Simulation summary

Compound, Space group, Theory, Result
Ba2PdUO6, C2/m, DFT-r2SCAN, hole mass (at 4° from c) 1.4 m_e; hole mass (along b) 2.1 m_e; hole mass (at 4° from the normal to the bc plane) 3.1 m_e
K₂ZrTe₃, P2₁/c, r2SCAN+rVV10, hole mass (at 2° from c) 0.30 m_e; hole mass (along b) 2.5 m_e; hole mass (at 2° from the normal to the bc plane) 5.2 m_e
CaLaFeVO6, P1, r2SCAN+U, hole mass (at 2° from [1−10]) 8.9 m_e
Pb2MgCl6, P42/mnm, r2SCAN+rVV10, hole mass (in the ab plane) 3.2 m_e; hole mass (along c) 0.97 m_e
BaLa₂F₈, C2/m, DFT-r2SCAN, hole mass (at 3° from the normal to the bc plane) 4.1 m_e; hole mass (along b) 7.2 m_e; hole mass (at 3° from c) 14 m_e
RbSmCdSe₃, Cmcm, r2SCAN+rVV10, hole mass (along a) 0.49 m_e; hole mass (along b) 1.5 m_e; hole mass (along c) 2.7 m_e
IrSbAs, P2₁/c, DFT-r2SCAN, hole mass (at 7° from c) 0.23 m_e; hole mass (along b) 0.41 m_e; hole mass (at 7° from the normal to the bc plane) 1.1 m_e
AgBi₂F₁₂, P1̄, r2SCAN+rVV10, hole mass (at 34° from the normal to the bc plane) 4.8 m_e